Calculated properties

According to PET-OMat-S (machine-learned potential), MnP-type IrSi in No. 62 has a conventional cell volume of 116.2 Å³ and a number of atoms in the cell of 8.
According to DFT-PBE, Na3ScI6 in No. 225 has a unit cell volume of 1701 Å³ and a number of atoms in the cell of 40.